[r²SCAN] Ba2Cu2PuS5 in C2/m: Pu 5f-band center vs. VBM (occupied states) = -1.56 eV, 3p orbital population per S atom (occupied states) = 5.0, S 3p-band center vs. VBM (occupied states) = -2.93 eV
[r²SCAN] Ra2LuAg5S6 in C2/m: S 3p-band center vs. VBM (occupied states) = -2.66 eV
[r2SCAN+rVV10] K3NpSb2Se6 in C2/m: Sb 5s-band center vs. VBM (occupied states) = -8.49 eV, 5p orbital population per Sb atom (occupied states) = 2.3, 4p orbital population per Se atom (occupied states) = 4.8, Se 4p-band center vs. VBM (occupied states) = -2.66 eV
[r2SCAN+rVV10] In5As3Se3 in Pmm2: As 4p-band center vs. VBM (occupied states) = -2.77 eV, 4p orbital population per Se atom (occupied states) = 4.5, Se 4p-band center vs. VBM (occupied states) = -2.48 eV
[r2SCAN+rVV10] Ba2LuInS5 in Cmc21: In 5s-band center vs. VBM (occupied states) = -6.22 eV, 5p orbital population per In atom (occupied states) = 1.6, 3p orbital population per S atom (occupied states) = 5.0, S 3p-band center vs. VBM (occupied states) = -1.58 eV
[r2SCAN+rVV10] KNa2GdBr6 in R3: Br 4p-band center vs. VBM (occupied states) = -0.96 eV
[r2SCAN+rVV10] Ag2SnSeS2 in Cmc21: Se 4p-band center vs. VBM (occupied states) = -3.29 eV, 3p orbital population per S atom (occupied states) = 4.8, S 3p-band center vs. VBM (occupied states) = -3.10 eV
[r2SCAN+rVV10] LiTl2AgS4 in I-4: S 3p-band center vs. VBM (occupied states) = -2.37 eV
[r2SCAN+rVV10] K3Pu3TeS8 in R-3m: Te 5s-band center vs. VBM (occupied states) = -11.71 eV, 5p orbital population per Te atom (occupied states) = 2.9, 3p orbital population per S atom (occupied states) = 4.7, S 3p-band center vs. VBM (occupied states) = -2.95 eV
[r2SCAN+rVV10] AuSnSbTe3 in P21/m: Sb 5s-band center vs. VBM (occupied states) = -8.96 eV, 5p orbital population per Sb atom (occupied states) = 2.7, 5s orbital population per Te atom (occupied states) = 1.9, Te 5s-band center vs. VBM (occupied states) = -11.31 eV, 5p orbital population per Te atom (occupied states) = 4.3, Te 5p-band center vs. VBM (occupied states) = -2.82 eV
[r2SCAN+rVV10] KHgNbBr6 in P-31c: Br 4p-band center vs. VBM (occupied states) = -3.16 eV
[r2SCAN+rVV10] Rb3Y3TiSe8 in R-3m: Se 4p-band center vs. VBM (occupied states) = -1.82 eV
[r2SCAN+rVV10] RbSiTe3 in P-1: Te 5p-band center vs. VBM (occupied states) = -2.08 eV
[r2SCAN+rVV10] PbTe in P63/mmc: Te 5p-band center vs. VBM (occupied states) = -2.56 eV
[r2SCAN+U+rVV10] TlVSbI6 in P312: Sb 5s-band center vs. VBM (occupied states) = -8.45 eV, 5p orbital population per Sb atom (occupied states) = 2.4, 5p orbital population per I atom (occupied states) = 5.3, I 5p-band center vs. VBM (occupied states) = -2.14 eV
[r2SCAN+rVV10] CsGe2SbCl8 in P-1: Sb 5s-band center vs. VBM (occupied states) = -7.40 eV, 5p orbital population per Sb atom (occupied states) = 1.9, 3p orbital population per Cl atom (occupied states) = 5.4, Cl 3p-band center vs. VBM (occupied states) = -2.58 eV
[r2SCAN+rVV10] KH2SeI in Pmma: I 5p-band center vs. VBM (occupied states) = -0.58 eV
[r2SCAN+U+rVV10] Tl4MnCl6 in P4/mnc: Cl 3p-band center vs. VBM (occupied states) = -2.10 eV
[r2SCAN+rVV10] KCuSeBr6 in C2: Br 4p-band center vs. VBM (occupied states) = -2.46 eV
[r2SCAN+rVV10] SrInAs in P3m1: As 4p-band center vs. VBM (occupied states) = -3.02 eV
[r2SCAN+U+rVV10] Na3Tl3VI8 in R-3m: I 5p-band center vs. VBM (occupied states) = -1.88 eV
[r2SCAN+rVV10] Rb2SnAs2S6 in P-3: As 4s-band center vs. VBM (occupied states) = -10.38 eV, 4p orbital population per As atom (occupied states) = 2.8, 3p orbital population per S atom (occupied states) = 4.6, S 3p-band center vs. VBM (occupied states) = -2.11 eV
[r2SCAN+rVV10] Rb2MgSnS4 in I-4: S 3p-band center vs. VBM (occupied states) = -1.21 eV
[r2SCAN+rVV10] Tl2PmYSe4 in P2/m: Se 4p-band center vs. VBM (occupied states) = -2.62 eV